DFT results

PBEsol gives Co₄PdPt in #8 a unit-cell volume of 145.3 Å³, a number of atoms in the cell of 12 and a volume per atom of 12.11 Å³.
r²SCAN+U gives CdFe4V2O12 in P1 a unit-cell volume (19 atoms) of 232.2 Å³.
r²SCAN gives YZr₂Cu in #99 a unit-cell volume (4 atoms) of 89.31 Å³.
r²SCAN gives Nb₂MnBe₂Al in #63 a unit-cell volume (24 atoms) of 325.4 Å³.